MnGa$_7$Mo$_8$O$_{32}$ (manganese gallium molybdenum oxide) [Fmm2, orthorhombic] was studied in DFT-HSE06, where its unit cell volume equals 2028 Å³ and its number of atoms in the cell equals 192.

ZrMoGe [Pnma] was studied in DFT-r2SCAN, where its volume of the conventional unit cell (Z = 4) equals 209.5 Å³.

Within PBEsol+SOC, KHO [Cmc2$_1$, orthorhombic] is found to have a unit cell volume (Z = 4) of 158.1 Å³.

RbAgLa2Br8 [P2/m] was studied in r2SCAN+rVV10, where its volume of the conventional unit cell (Z = 1) equals 435.8 Å³.

Within DFT-PBEsol, Cu4S3 [R-3m] is found to have a volume of the unit cell (hexagonal axes, 42 atoms) of 646.4 Å³.

Within DFT-r2SCAN, Mg$_3$Ag$_4$TeO$_8$ [R-3m, rhombohedral] is found to have a unit cell volume (hexagonal axes) of 615.8 Å³, a number of formula units Z of 3 and a volume per atom of 12.83 Å³.

Within DFT-r2SCAN, LuNiIn$_2$ intermetallic [Cmcm, orthorhombic] is found to have a volume of the unit cell of 317.3 Å³ and a number of atoms in the cell of 16.

Within DFT-PBEsol, NbSi$_3$C$_4$ [P3m1, trigonal] is found to have a volume of the conventional unit cell (Z = 1) of 90.18 Å³.